Calculated properties

hexagonal ErInO3, temperature: 300 by Boltzmann equation in PET-OMat, on a structure that the potential relaxed and DFT didn't -> orientationally averaged κ_ph at T = 300 K from the BTE with MLIP force constants 7.55 W/(m K), lattice thermal conductivity (LTC) along the highest-LTC direction, MLFF-based BTE, 300 K 9.25 W/(m K), phonon thermal conductivity κ_ph in the direction where it is lowest, from the Boltzmann equation with an ML potential at 300 K 6.70 W/(m K), ratio of maximum to minimum directional lattice thermal conductivity at 300 K from the Boltzmann transport equation with a machine learning interatomic potential 1.38, MLIP-BTE average κ_lat at 300 K with no isotope scattering 7.62 W/(m K), mean ratio of phonon linewidth to phonon frequency at 300 K from the Boltzmann equation with MLIP force constants 2.3 %
Y2HgS4 (Fd-3m), temperature: 300 by Boltzmann equation in PET-MAD, on a structure that the potential relaxed and DFT didn't -> orientationally averaged κ_ph at T = 300 K from the BTE with MLIP force constants 1.42 W/(m K), lattice thermal conductivity (LTC) along the highest-LTC direction, MLFF-based BTE, 300 K 1.42 W/(m K), phonon thermal conductivity κ_ph in the direction where it is lowest, from the Boltzmann equation with an ML potential at 300 K 1.42 W/(m K), ratio of maximum to minimum directional lattice thermal conductivity at 300 K from the Boltzmann transport equation with a machine learning interatomic potential 1.00, MLIP-BTE average κ_lat at 300 K with no isotope scattering 1.42 W/(m K), mean ratio of phonon linewidth to phonon frequency at 300 K from the Boltzmann equation with MLIP force constants 3.5 %
barium orthotellurate (P2_1/c, no. 14), temperature: 300 by Boltzmann equation in PET-MAD, on a structure that the potential relaxed and DFT didn't -> orientationally averaged κ_ph at T = 300 K from the BTE with MLIP force constants 0.82 W/(m K), lattice thermal conductivity (LTC) along the highest-LTC direction, MLFF-based BTE, 300 K 0.96 W/(m K), phonon thermal conductivity κ_ph in the direction where it is lowest, from the Boltzmann equation with an ML potential at 300 K 0.72 W/(m K), ratio of maximum to minimum directional lattice thermal conductivity at 300 K from the Boltzmann transport equation with a machine learning interatomic potential 1.34, MLIP-BTE average κ_lat at 300 K with no isotope scattering 0.82 W/(m K), mean ratio of phonon linewidth to phonon frequency at 300 K from the Boltzmann equation with MLIP force constants 3.6 %
MgNb2O4 (Pm, no. 6), temperature: 300, grain: 20 by Boltzmann equation in PET-MAD, on a structure that the potential relaxed and DFT didn't -> orientationally averaged κ_ph at T = 300 K from the BTE with MLIP force constants 26.77 W/(m K), lattice thermal conductivity (LTC) along the highest-LTC direction, MLFF-based BTE, 300 K 40.37 W/(m K), phonon thermal conductivity κ_ph in the direction where it is lowest, from the Boltzmann equation with an ML potential at 300 K 8.83 W/(m K), ratio of maximum to minimum directional lattice thermal conductivity at 300 K from the Boltzmann transport equation with a machine learning interatomic potential 4.57, MLIP-BTE average κ_lat at 300 K with no isotope scattering 27.11 W/(m K), mean ratio of phonon linewidth to phonon frequency at 300 K from the Boltzmann equation with MLIP force constants 0.7 %
Ga2HfSe4 (P-3m1, no. 164), temperature: 300 by Boltzmann equation in PET-MAD, on a structure that the potential relaxed and DFT didn't -> orientationally averaged κ_ph at T = 300 K from the BTE with MLIP force constants 9.22 W/(m K), MLIP-BTE average κ_lat at 300 K with no isotope scattering 9.61 W/(m K), mean ratio of phonon linewidth to phonon frequency at 300 K from the Boltzmann equation with MLIP force constants 1.6 %, off-diagonal fraction κ_OD/κ_L at 300 K (phonon Boltzmann transport, MLFF) 1 %, fraction of the scattering of heat-carrying phonons arising from four-phonon (4ph) processes at 300 K in a Boltzmann transport calculation with a machine learning interatomic potential (MLIP) 9 %, phonon mean-free-path at a normalised accumulated thermal conductivity of 0.5 at 300 K (Peierls–Boltzmann equation, ML interatomic potential) 67.0 nm